First-principles data

| crystal | symmetry | functional | electron m* (∥ b) [m_0] | electron effective mass along a [m_0] | me*[001] [m_0] |
|---|---|---|---|---|---|
| orthorhombic Ba₂Fe₂O₅ | Imma, orthorhombic | r2SCAN+U | 0.96 | 2.6 | 16 |